Simulation summary

According to DFT-r2SCAN, Ag4Au3In in C2/m has a convex hull distance ΔE_hull of 54 meV per atom, a cohesive energy per atom of 3.08 eV/atom, a Fermi-level density of states of 0.27 per eV per atom, a bare linear specific-heat coefficient γb of 5.04 mJ/(mol K²), a density ρ of 13.16 g/cc and a ΔHf (incl. SOC) of -0.064 eV/atom.
At the DFT-r2SCAN level, La2TiCo16 in R3m shows a convex hull distance ΔE_hull of 29 meV per atom, a cohesive energy per atom of 4.67 eV/atom, a Fermi-level density of states of 0.85 per eV per atom, a bare linear specific-heat coefficient γb of 38.0 mJ/(mol K²) and a density ρ of 8.28 g/cc.
According to DFT-r2SCAN, PtAg2Ga8 in C2/m has a convex hull distance ΔE_hull of 71 meV per atom, a cohesive energy per atom of 3.21 eV/atom, a Fermi-level density of states of 0.28 per eV per atom, a bare linear specific-heat coefficient γb of 7.4 mJ/(mol K²), a density ρ of 8.18 g/cc and a ΔHf (incl. SOC) of -0.106 eV/atom.
According to DFT-r2SCAN, FeRhCu2 in I-4m2 has a convex hull distance ΔE_hull of 89 meV per atom, a cohesive energy per atom of 4.50 eV/atom, a Fermi-level density of states of 0.49 per eV per atom, a bare linear specific-heat coefficient γb of 4.60 mJ/(mol K²) and a density ρ of 9.59 g/cc.
At the r2SCAN+rVV10 level, Ca3GaSb3 in Pnma shows a convex hull distance ΔE_hull of 2 meV per atom, a cohesive energy per atom of 3.57 eV/atom, a Fermi-level density of states of 0.008 per eV per atom, a bare linear specific-heat coefficient γb of 0.133 mJ/(mol K²), a density ρ of 4.52 g/cc and a ΔHf (incl. SOC) of -0.991 eV/atom.
According to DFT-r2SCAN, SrCa3Ag4 in Pmm2 has a convex hull distance ΔE_hull of 9 meV per atom, a cohesive energy per atom of 2.73 eV/atom, a Fermi-level density of states of 0.61 per eV per atom, a bare linear specific-heat coefficient γb of 11.44 mJ/(mol K²) and a density ρ of 4.74 g/cc.
According to DFT-r2SCAN, SrLaGe4 in I-4m2 has a convex hull distance ΔE_hull of 22 meV per atom, a cohesive energy per atom of 4.19 eV/atom, a Fermi-level density of states of 0.33 per eV per atom, a bare linear specific-heat coefficient γb of 4.68 mJ/(mol K²) and a density ρ of 5.79 g/cc.
At the r2SCAN+rVV10 level, K2CuTe2 in C2/m shows a convex hull distance ΔE_hull of 45 meV per atom, a cohesive energy per atom of 2.97 eV/atom, a Fermi-level density of states of 0.28 per eV per atom, a bare linear specific-heat coefficient γb of 3.25 mJ/(mol K²), a density ρ of 4.01 g/cc and a ΔHf (incl. SOC) of -0.774 eV/atom.
At the DFT-r2SCAN level, K3Li2HgF8 in P-3m1 shows a convex hull distance ΔE_hull of 88 meV per atom, a cohesive energy per atom of 3.43 eV/atom, a Fermi-level density of states of 0.59 per eV per atom, a bare linear specific-heat coefficient γb of 19.5 mJ/(mol K²), a density ρ of 3.64 g/cc and a ΔHf (incl. SOC) of -2.490 eV/atom.
According to DFT-r2SCAN, Sc5Co2Au in I4/mcm has a convex hull distance ΔE_hull of 60 meV per atom, a cohesive energy per atom of 4.48 eV/atom, a Fermi-level density of states of 0.63 per eV per atom, a bare linear specific-heat coefficient γb of 11.76 mJ/(mol K²), a density ρ of 5.93 g/cc and a ΔHf (incl. SOC) of -0.374 eV/atom.
According to r2SCAN+rVV10, La4Sb3As in Cmmm has a convex hull distance ΔE_hull of 20 meV per atom, a cohesive energy per atom of 5.12 eV/atom, a Fermi-level density of states of 0.07 per eV per atom, a bare linear specific-heat coefficient γb of 1.28 mJ/(mol K²), a density ρ of 6.18 g/cc and a ΔHf (incl. SOC) of -1.584 eV/atom.
At the DFT-r2SCAN level, Y2ScAg in P4/mmm shows a convex hull distance ΔE_hull of 58 meV per atom, a cohesive energy per atom of 3.89 eV/atom, a Fermi-level density of states of 0.95 per eV per atom, a bare linear specific-heat coefficient γb of 8.96 mJ/(mol K²) and a density ρ of 5.12 g/cc.
According to DFT-r2SCAN, La2Zn5In3 in Ibam has a convex hull distance ΔE_hull of 20 meV per atom, a cohesive energy per atom of 2.70 eV/atom, a Fermi-level density of states of 0.30 per eV per atom, a bare linear specific-heat coefficient γb of 7.1 mJ/(mol K²) and a density ρ of 7.17 g/cc.
At the DFT-r2SCAN level, Ta2NbSi6 in C222 shows a convex hull distance ΔE_hull of 0.0 meV per atom, a cohesive energy per atom of 6.08 eV/atom, a Fermi-level density of states of 0.32 per eV per atom, a bare linear specific-heat coefficient γb of 6.84 mJ/(mol K²), a density ρ of 7.96 g/cc and a ΔHf (incl. SOC) of -0.484 eV/atom.
According to DFT-r2SCAN, Rh5PdAl4 in P4/mmm has a convex hull distance ΔE_hull of 33 meV per atom, a cohesive energy per atom of 5.48 eV/atom, a Fermi-level density of states of 0.48 per eV per atom, a bare linear specific-heat coefficient γb of 11.3 mJ/(mol K²) and a density ρ of 8.96 g/cc.
At the DFT-r2SCAN level, SrAg3In in Cm shows a convex hull distance ΔE_hull of 66 meV per atom, a cohesive energy per atom of 2.79 eV/atom, a Fermi-level density of states of 0.38 per eV per atom, a bare linear specific-heat coefficient γb of 4.45 mJ/(mol K²) and a density ρ of 7.17 g/cc.
At the DFT-r2SCAN level, Yb5Ge3 in P6_3/mcm shows a convex hull distance ΔE_hull of 17 meV per atom, a cohesive energy per atom of 3.49 eV/atom, a Fermi-level density of states of 2.69 per eV per atom, a bare linear specific-heat coefficient γb of 50.64 mJ/(mol K²), a density ρ of 8.71 g/cc and a ΔHf (incl. SOC) of -0.803 eV/atom.
At the DFT-r2SCAN level, CaPtZn2Ge in Imm2 shows a convex hull distance ΔE_hull of 99 meV per atom, a cohesive energy per atom of 3.48 eV/atom, a Fermi-level density of states of 0.43 per eV per atom, a bare linear specific-heat coefficient γb of 5.05 mJ/(mol K²), a density ρ of 7.92 g/cc and a ΔHf (incl. SOC) of -0.547 eV/atom.
At the DFT-r2SCAN level, Ba2Pd3P in Pmm2 shows a convex hull distance ΔE_hull of 95 meV per atom, a cohesive energy per atom of 4.08 eV/atom, a Fermi-level density of states of 0.44 per eV per atom, a bare linear specific-heat coefficient γb of 6.30 mJ/(mol K²) and a density ρ of 6.83 g/cc.
At the DFT-r2SCAN level, ZrCu4Ge2 in P4_2/mnm shows a convex hull distance ΔE_hull of 10 meV per atom, a cohesive energy per atom of 4.43 eV/atom, a Fermi-level density of states of 0.35 per eV per atom, a bare linear specific-heat coefficient γb of 5.74 mJ/(mol K²) and a density ρ of 8.22 g/cc.
According to DFT-r2SCAN, Nb3Mo2Au in P4/mmm has a convex hull distance ΔE_hull of 66 meV per atom, a cohesive energy per atom of 5.76 eV/atom, a Fermi-level density of states of 0.93 per eV per atom, a bare linear specific-heat coefficient γb of 13.08 mJ/(mol K²), a density ρ of 10.79 g/cc and a ΔHf (incl. SOC) of -0.105 eV/atom.
According to DFT-r2SCAN, Sr2Ni4SbAs3 in P-4m2 has a convex hull distance ΔE_hull of 69 meV per atom, a cohesive energy per atom of 3.97 eV/atom, a Fermi-level density of states of 0.61 per eV per atom, a bare linear specific-heat coefficient γb of 14.3 mJ/(mol K²), a density ρ of 6.96 g/cc and a ΔHf (incl. SOC) of -0.633 eV/atom.
According to DFT-r2SCAN, Y4Mg3 in P6/mmm has a convex hull distance ΔE_hull of 100 meV per atom, a cohesive energy per atom of 3.08 eV/atom, a Fermi-level density of states of 1.54 per eV per atom, a bare linear specific-heat coefficient γb of 25.34 mJ/(mol K²) and a density ρ of 3.51 g/cc.
At the DFT-r2SCAN level, V9Ga2Sn in Pmmm shows a convex hull distance ΔE_hull of 46 meV per atom, a cohesive energy per atom of 4.44 eV/atom, a Fermi-level density of states of 0.87 per eV per atom, a bare linear specific-heat coefficient γb of 24.7 mJ/(mol K²), a density ρ of 6.91 g/cc and a ΔHf (incl. SOC) of -0.188 eV/atom.